TiPdGe in F-43m by r²SCAN+rVV10 => cell volume (Z = 4) 205.3 Å³
ScRu2IrC in No. 123 by DFT-r2SCAN => cell volume 67.15 Å³, number of atoms in the cell 5, volume per atom 13.43 Å³